{"formula": "Ca3Al2N4", "sg": "P2_1/c, monoclinic", "xc": "r2SCAN", "energy separation ΔE to the next valence band [eV]": 0.00}
{"formula": "Sr2Pd4In3Ge", "sg": "P-4m2, tetragonal", "xc": "r2SCAN", "hyperbolic bandwidth [eV]": 0.00, "interband ε2 averaged over 800–2500 nm": 43}
{"formula": "2H-MoS2", "sg": "P63/mmc", "xc": "r2SCAN+rVV10", "sliding energy barrier [meV Å⁻²]": 2.47, "interlayer sliding barrier (at the harder gap if there are two) [meV Å⁻²]": 2.47}
{"formula": "ScHfCuGa", "sg": "F-43m", "xc": "r2SCAN", "mean Bader basin volume V_Bader of Sc [Å3]": 11.3, "mean Bader basin volume V_Bader of Hf [Å3]": 17.0, "mean Bader basin volume V_Bader of Cu [Å3]": 19.2, "mean Bader basin volume V_Bader of Ga [Å3]": 22.8}
{"formula": "SrCu2Zn3", "sg": "Cmcm, orthorhombic", "xc": "r2SCAN", "spectral reflectance R(λ) at 450 nm [%]": 53, "spectral reflectance R(λ) at 550 nm [%]": 68, "spectral reflectance R(λ) at 633 nm [%]": 74, "spectral reflectance R(λ) at 650 nm [%]": 75}
{"formula": "C", "sg": "Fd-3m", "case": "Be on C's site next to P on C's site", "xc": "r2SCAN", "lowest energy found relative to the nearest-neighbour configuration for defects 2.52 Å apart in charge state -1 [eV]": -0.45, "lowest energy found relative to the nearest-neighbour configuration for defects 2.95 Å apart in charge state -1 [eV]": 0.13, "lowest energy found relative to the nearest-neighbour configuration for defects 3.56 Å apart in charge state -1 [eV]": 0.49}
{"formula": "IrAsTe", "sg": "P2_13, cubic", "xc": "HSE06", "computed band-gap energy [eV]": 1.5}
{"formula": "Y3Ga", "sg": "Immm, orthorhombic", "xc": "r2SCAN", "remark": "metallic, and in good metals electrons carry most of the heat", "Pugh's ratio B/G": 1.37, "longitudinal acoustic velocity [km/s]": 4.49, "transverse acoustic velocity [km/s]": 2.73, "vm [km/s]": 3.01, "ΘD [K]": 296, "lower limit of lattice thermal conductivity [W m-1 K-1]": 0.60}
{"formula": "Nb2V3Al", "sg": "P63/mmc", "xc": "r2SCAN", "second-order elastic constant C11 [GPa]": 242, "second-order elastic constant C12 [GPa]": 181, "second-order elastic constant C13 [GPa]": 110, "second-order elastic constant C33 [GPa]": 327, "second-order elastic constant C44 [GPa]": 63.1}
{"formula": "Pd5InSe", "sg": "P4/mmm, tetragonal", "xc": "vdW-DF3-opt1", "remark": "doubtful: it includes the strain energy of another functional's geometry", "enthalpy of formation [eV/atom]": -0.4}
{"formula": "Li3VS3Te", "sg": "R3m, rhombohedral", "xc": "SevenNet-l3i5 (machine-learned potential)", "VRH shear modulus G [GPa]": 6.83, "modulus of elasticity (Hill average) [GPa]": 17.76, "c11 [GPa]": 24.42, "c12 [GPa]": 9.00, "c13 [GPa]": 11.84, "c33 [GPa]": 20.07}
{"formula": "Ba2Ni2Ga3", "sg": "C2/m, monoclinic", "xc": "r2SCAN", "L* value": 76, "CIELAB a*": -3, "b* (CIELAB color)": 5, "colour coordinate C* (CIELAB)": 6}
{"formula": "stannous telluride", "sg": "R-3m, rhombohedral", "case": "under biaxial strain of +1.5% in the (0001) plane", "xc": "optPBE-vdW", "wavenumber of the lowest-lying optical phonon at the Brillouin zone centre (negative if imaginary) [cm⁻¹]": 40.77}
{"formula": "Ca2Bi2O5", "sg": "P-1", "xc": "r2SCAN", "electron Fröhlich coupling constant": 5.67, "hole Fröhlich parameter αh": 6.72, "average energy of the polar longitudinal-optic modes [meV]": 47}
{"formula": "FeCuGe", "sg": "P4/nmm, tetragonal", "xc": "r2SCAN", "volume [Å^3/atom]": 13}
{"formula": "CaCdSnF6", "sg": "P312", "xc": "r2SCAN+SOC", "spin-orbit-induced spin splitting in the valence band [meV]": 2, "conduction-electron spin splitting [meV]": 0.00, "linear spin-splitting coefficient of the conduction band [eV Å]": 0.07}